First-principles data

Task: estimate the r2SCAN+rVV10 result for BiAlBr6 (P-1).
Answer: electron effective mass 0.95 mₑ

Q: What does r2SCAN+rVV10 give for C14H14CdN4O4 (Iba2)?
A: The electron effective mass is 7.00 mₑ.

Q: What does r2SCAN+rVV10 give for C14H12Br2O2 (C2/c)?
A: The electron effective mass is 5.80 mₑ.

Q: What does r2SCAN+U give for Na3Cd2CoO6 (C2/m)?
A: The electron effective mass is 7.50 mₑ.

Q: What does r2SCAN+rVV10 give for C18H17BrN2O2 (P2_1)?
A: The electron effective mass is 8.40 mₑ.

Q: What does DFT-r2SCAN give for GdZnPO (R-3m)?
A: The electron effective mass is 0.84 mₑ.

Q: What does r2SCAN+rVV10 give for C12H14Br2SiZr (C2/c)?
A: The electron effective mass is 8.50 mₑ.

Task: estimate the DFT (LDA) result for Cs4Mg2SnSi (Amm2) (remark: doubtful: the gap is so narrow that the bands may be inverted).
Answer: electron effective mass 0.25 mₑ

Q: What does AM05 give for NaBrF6 (R-3m) (remark: doubtful)?
A: The electron effective mass is 1.77 mₑ.

Q: What does DFT-r2SCAN give for LaPtF7 (P2_1/c)?
A: The electron effective mass is 16.00 mₑ.

Task: estimate the DFT-r2SCAN result for Ba2EuCmO6 (Fm-3m).
Answer: electron effective mass 0.43 mₑ

Task: estimate the rev-vdW-DF2 result for GaBN2 (Amm2).
Answer: electron effective mass 0.56 mₑ

Q: What does r2SCAN+U give for NbMoO4 (Cmmm)?
A: The electron effective mass is 0.80 mₑ.

Q: What does r2SCAN+rVV10 give for KCdScCl6 (P-31c)?
A: The electron effective mass is 4.20 mₑ.

Q: What does r2SCAN+D3(BJ) give for SbSe2 (C2/m) (constrained to the AsSe2 lattice) (remark: doubtful: the cell's symmetry or starting geometry may have kept it from a lower structure)?
A: The electron effective mass is 0.25 mₑ.

Task: estimate the r2SCAN+rVV10 result for Ba2MgSnSe5 (Cmc2_1).
Answer: electron effective mass 0.22 mₑ